Computed values

r²SCAN gives Y₂Rh₃Ir (R3̄m, rhombohedral) a 4d-projected electron count per Y site in the occupied bands of 2.0, a band center ε_4d − E_F of occupied Y states of -2.68 eV, a 4d-projected electron count per Rh site in the occupied bands of 8.3, a band center ε_4d − E_F of occupied Rh states of -2.65 eV, a 5d-projected electron count per Ir site in the occupied bands of 8.0 and a band center ε_5d − E_F of occupied Ir states of -2.86 eV. r²SCAN predicts that V₄GeAsN₂ (P6̄m2, hexagonal) has a 3d-projected electron count per V site in the occupied bands of 3.8, a band center ε_3d − E_F of occupied V states of -2.69 eV, a 4s-projected electron count per Ge site in the occupied bands of 1.5, a band center ε_4s − E_F of occupied Ge states of -9.12 eV, a 4p-projected electron count per Ge site in the occupied bands of 2.9 and a band center ε_4p − E_F of occupied Ge states of -3.69 eV. r²SCAN+U predicts that FeTi5(PO4)6 (P1) has a 2p-projected electron count per O site in the occupied bands of 5.0 and an oxygen 2p band centre (filled states only, valence band top at zero) of -5.37 eV. r²SCAN predicts that V2Rh3Pd (Cmmm) has a 3d-projected electron count per V site in the occupied bands of 3.7, a band center ε_3d − E_F of occupied V states of -2.26 eV, a 4d-projected electron count per Rh site in the occupied bands of 8.3, a band center ε_4d − E_F of occupied Rh states of -3.07 eV, a 4d-projected electron count per Pd site in the occupied bands of 9.1 and a band center ε_4d − E_F of occupied Pd states of -3.85 eV. r²SCAN gives Ba₂IrIn₆ (P3̄m1, trigonal) a 5p-projected electron count per Ba site in the occupied bands of 5.9, a band center ε_5p − E_F of occupied Ba states of -13.79 eV, a 5d-projected electron count per Ir site in the occupied bands of 8.2, a band center ε_5d − E_F of occupied Ir states of -2.29 eV, a 5s-projected electron count per In site in the occupied bands of 1.3 and a band center ε_5s − E_F of occupied In states of -5.20 eV. r²SCAN predicts that Mn6Ga5 (C2/m) has a 3d-projected electron count per Mn site in the occupied bands of 5.7, a band center ε_3d − E_F of occupied Mn states of -2.81 eV, a 4s-projected electron count per Ga site in the occupied bands of 1.3, a band center ε_4s − E_F of occupied Ga states of -6.63 eV, a 4p-projected electron count per Ga site in the occupied bands of 2.5 and a band center ε_4p − E_F of occupied Ga states of -3.45 eV. r²SCAN predicts that BaCaRh₂In₄ (Amm2, orthorhombic) has a 5p-projected electron count per In site in the occupied bands of 2.3 and a band center ε_5p − E_F of occupied In states of -2.57 eV. r²SCAN predicts that Mg₆ZnGa₂ (C2/m, monoclinic) has a 3d-projected electron count per Zn site in the occupied bands of 10, a band center ε_3d − E_F of occupied Zn states of -7.56 eV, a 4s-projected electron count per Ga site in the occupied bands of 1.7, a band center ε_4s − E_F of occupied Ga states of -6.24 eV, a 4p-projected electron count per Ga site in the occupied bands of 3.6 and a band center ε_4p − E_F of occupied Ga states of -2.75 eV. r²SCAN predicts that RbCoNbS3 (P21/m) has a 4p-projected electron count per Rb site in the occupied bands of 6.0, a band center ε_4p − E_F of occupied Rb states of -11.99 eV, a 3d-projected electron count per Co site in the occupied bands of 7.7, a band center ε_3d − E_F of occupied Co states of -2.36 eV, a 4d-projected electron count per Nb site in the occupied bands of 4.0 and a 3p-projected electron count per S site in the occupied bands of 4.7. r²SCAN predicts that ordered ZrTe₀.₅Se₀.₅ (P4mm, tetragonal) has a 4p-projected electron count per Se site in the occupied bands of 4.5 and a band center ε_4p − E_F of occupied Se states of -4.82 eV. r²SCAN gives Ca₈Pd₃Pt₂ (Cmmm, orthorhombic) a 4d-projected electron count per Pd site in the occupied bands of 9.7, a band center ε_4d − E_F of occupied Pd states of -2.91 eV, a 5d-projected electron count per Pt site in the occupied bands of 9.6 and a band center ε_5d − E_F of occupied Pt states of -3.05 eV. r²SCAN gives Ti₄CrSi₃ (I4/mcm, tetragonal) a 3d-projected electron count per Ti site in the occupied bands of 3.0, a band center ε_3d − E_F of occupied Ti states of -1.72 eV, a 3d-projected electron count per Cr site in the occupied bands of 5.2, a band center ε_3d − E_F of occupied Cr states of -2.19 eV, a 3p-projected electron count per Si site in the occupied bands of 3.2 and a band center ε_3p − E_F of occupied Si states of -3.32 eV. r²SCAN gives Y2TiPt4Al3 (P-4m2) a 3p-projected electron count per Al site in the occupied bands of 2.3 and a band center ε_3p − E_F of occupied Al states of -3.38 eV. r²SCAN predicts that Cu2Ag2Au5 (C2/m) has a 3d-projected electron count per Cu site in the occupied bands of 9.8, a band center ε_3d − E_F of occupied Cu states of -2.32 eV, a 4d-projected electron count per Ag site in the occupied bands of 9.9, a band center ε_4d − E_F of occupied Ag states of -4.77 eV, a 5d-projected electron count per Au site in the occupied bands of 9.8 and a band center ε_5d − E_F of occupied Au states of -4.50 eV. r²SCAN predicts that K₂OsCdH₆ (P3̄m1, trigonal) has a 3p-projected electron count per K site in the occupied bands of 6.0, a potassium 3p band centre (filled states only, valence band top at zero) of -13.82 eV, a 5d-projected electron count per Os site in the occupied bands of 7.5, an osmium 5d band centre (filled states only, valence band top at zero) of -1.44 eV, a 4d-projected electron count per Cd site in the occupied bands of 10 and a cadmium 4d band centre (filled states only, valence band top at zero) of -8.23 eV. r²SCAN+rVV10 predicts that Sr₂HgBiP (P2₁/m, monoclinic) has a 5d-projected electron count per Hg site in the occupied bands of 9.9, a band center ε_5d − E_F of occupied Hg states of -8.02 eV, a 6s-projected electron count per Bi site in the occupied bands of 1.9, a band center ε_6s − E_F of occupied Bi states of -11.16 eV, a 6p-projected electron count per Bi site in the occupied bands of 4.6 and a band center ε_6p − E_F of occupied Bi states of -2.23 eV. r²SCAN predicts that La8Ir5Pd (I-4) has a 5d-projected electron count per La site in the occupied bands of 2.1, a band center ε_5d − E_F of occupied La states of -2.41 eV, a 4f-projected electron count per La site in the occupied bands of 0.2, a band center ε_4f − E_F of occupied La states of -2.05 eV, a 5d-projected electron count per Ir site in the occupied bands of 8.1 and a band center ε_5d − E_F of occupied Ir states of -2.31 eV. r²SCAN+rVV10 gives Rb₃LuP₂S₈ (P2₁, monoclinic) a 4p-projected electron count per Rb site in the occupied bands of 6.0, a rubidium 4p band centre (filled states only, valence band top at zero) of -10.15 eV, a 5d-projected electron count per Lu site in the occupied bands of 1.8, a 4f-projected electron count per Lu site in the occupied bands of 14, a lutetium 4f band centre (filled states only, valence band top at zero) of -4.27 eV and a 3p-projected electron count per P site in the occupied bands of 2.8. r²SCAN predicts that BaMgIrAl₂ (P4/mmm, tetragonal) has a 5p-projected electron count per Ba site in the occupied bands of 5.9, a band center ε_5p − E_F of occupied Ba states of -14.11 eV, a 5d-projected electron count per Ir site in the occupied bands of 8.4, a band center ε_5d − E_F of occupied Ir states of -3.50 eV, a 3p-projected electron count per Al site in the occupied bands of 2.5 and a band center ε_3p − E_F of occupied Al states of -2.85 eV. r²SCAN+rVV10 predicts that CaSbAs (Cmcm) has a 5s-projected electron count per Sb site in the occupied bands of 1.8, a band center ε_5s − E_F of occupied Sb states of -9.15 eV, a 5p-projected electron count per Sb site in the occupied bands of 3.7, a band center ε_5p − E_F of occupied Sb states of -2.73 eV, a 4s-projected electron count per As site in the occupied bands of 1.8 and a band center ε_4s − E_F of occupied As states of -10.92 eV. r²SCAN predicts that SrInAlF₆ (P312, trigonal) has a 5s-projected electron count per In site in the occupied bands of 1.9, an indium 5s band centre (filled states only, valence band top at zero) of -0.88 eV, a 5p-projected electron count per In site in the occupied bands of 0.3, an indium 5p band centre (filled states only, valence band top at zero) of -3.96 eV, a 3p-projected electron count per Al site in the occupied bands of 0.5 and an aluminum 3p band centre (filled states only, valence band top at zero) of -4.88 eV. r²SCAN gives Ca₂FeAgN (P4/mmm, tetragonal) a 3d-projected electron count per Fe site in the occupied bands of 6.6, a band center ε_3d − E_F of occupied Fe states of -2.68 eV, a 4d-projected electron count per Ag site in the occupied bands of 9.9, a band center ε_4d − E_F of occupied Ag states of -5.20 eV, a 2p-projected electron count per N site in the occupied bands of 4.6 and a band center ε_2p − E_F of occupied N states of -4.03 eV. r²SCAN gives Pd₆S (P3̄1c, trigonal) a 4d-projected electron count per Pd site in the occupied bands of 9.3, a band center ε_4d − E_F of occupied Pd states of -2.61 eV, a 3p-projected electron count per S site in the occupied bands of 4.0 and a band center ε_3p − E_F of occupied S states of -6.79 eV. r²SCAN predicts that LaCoAsN (P4/nmm, tetragonal) has a 5d-projected electron count per La site in the occupied bands of 1.7, a band center ε_5d − E_F of occupied La states of -3.38 eV, a 4f-projected electron count per La site in the occupied bands of 0.2, a band center ε_4f − E_F of occupied La states of -2.44 eV, a 3d-projected electron count per Co site in the occupied bands of 8.0 and a band center ε_3d − E_F of occupied Co states of -1.88 eV. r²SCAN+rVV10 gives Cs₃RbAg₂Sb₂ (Pm, monoclinic) a 5p-projected electron count per Cs site in the occupied bands of 6.0, a cesium 5p band centre (filled states only, valence band top at zero) of -9.57 eV, a 4p-projected electron count per Rb site in the occupied bands of 6.0, a rubidium 4p band centre (filled states only, valence band top at zero) of -12.18 eV, a 4d-projected electron count per Ag site in the occupied bands of 9.9 and a silver 4d band centre (filled states only, valence band top at zero) of -3.92 eV. r²SCAN+U gives MgSnVF₆ (P3̄1c, trigonal) a 5s-projected electron count per Sn site in the occupied bands of 1.9, a tin 5s band centre (filled states only, valence band top at zero) of -5.38 eV, a 5p-projected electron count per Sn site in the occupied bands of 0.6, a tin 5p band centre (filled states only, valence band top at zero) of -7.07 eV, a 3d-projected electron count per V site in the occupied bands of 3.4 and a vanadium 3d band centre (filled states only, valence band top at zero) of -0.77 eV. r²SCAN gives Mg₂HfIn₃ (Cmmm, orthorhombic) a 5d-projected electron count per Hf site in the occupied bands of 3.4, a band center ε_5d − E_F of occupied Hf states of -1.88 eV, a 5s-projected electron count per In site in the occupied bands of 1.2, a band center ε_5s − E_F of occupied In states of -6.02 eV, a 5p-projected electron count per In site in the occupied bands of 2.6 and a band center ε_5p − E_F of occupied In states of -3.18 eV. r²SCAN gives PdPt₂Au₉ (P4/mmm, tetragonal) a 4d-projected electron count per Pd site in the occupied bands of 9.5, a band center ε_4d − E_F of occupied Pd states of -2.00 eV, a 5d-projected electron count per Pt site in the occupied bands of 9.3, a band center ε_5d − E_F of occupied Pt states of -2.21 eV, a 5d-projected electron count per Au site in the occupied bands of 9.7 and a band center ε_5d − E_F of occupied Au states of -4.08 eV. r²SCAN gives SrSiF6 (Fm-3m) a 3p-projected electron count per Si site in the occupied bands of 0.6, a silicon 3p band centre (filled states only, valence band top at zero) of -3.97 eV, a 2p-projected electron count per F site in the occupied bands of 5.7 and a fluorine 2p band centre (filled states only, valence band top at zero) of -1.75 eV. r²SCAN gives La₄Ir₂Au (Pnma, orthorhombic) a 5d-projected electron count per Au site in the occupied bands of 9.6 and a band center ε_5d − E_F of occupied Au states of -4.78 eV. r²SCAN gives URh₆Pb (P4/mmm, tetragonal) a 6d-projected electron count per U site in the occupied bands of 3.2, a band center ε_6d − E_F of occupied U states of -3.49 eV, a 5f-projected electron count per U site in the occupied bands of 2.8, a band center ε_5f − E_F of occupied U states of -1.97 eV, a 4d-projected electron count per Rh site in the occupied bands of 8.2 and a band center ε_4d − E_F of occupied Rh states of -2.69 eV. r²SCAN+U+rVV10 predicts that FeC2O4·2H2O (C2/c) has a 2p-projected electron count per O site in the occupied bands of 4.8 and an oxygen 2p band centre (filled states only, valence band top at zero) of -5.27 eV.